DFT results

According to DFT (r2SCAN), BaCa2Ti2H14 (I4/mmm) has a square root of the per-axis mean-square displacement (MSD) of Ba at 298 K of 0.092 Å, a square root of the per-axis mean-square displacement (MSD) of Ca at 298 K of 0.089 Å, a square root of the per-axis mean-square displacement (MSD) of Ti at 298 K of 0.071 Å and a square root of the per-axis mean-square displacement (MSD) of H at 298 K of 0.148 Å.
At the DFT-PBEsol level, Cd2Zn5Te7 (R3m) shows a formation energy per atom of -0.4 eV atom⁻¹.
At the r²SCAN+U level, tetragonal Sr2CoSi2O7 (P-421m, No. 113) (at 300 K) shows a lattice heat conductivity of 2.1 W/mK, a lattice thermal conductivity κ_pure of isotopically pure material of 2.1 W/mK, a κ_L at 100 nm grain size of 1.6 W/mK, a lattice thermal diffusivity of 1.0 mm²/s, a volumetric heat capacity at constant volume of 2.13 MJ/(m³ K) and a heat-capacity-weighted phonon–phonon linewidth in per cent of frequency of 3.7.
According to LDA (VWN), tetragonal SrPb2Bi (P4/mmm, No. 123) (+1.6% biaxial strain in the (110) plane) (remark: doubtful) has a DOS near E_F (about ±0.2 eV) of 0.568 states/eV per atom.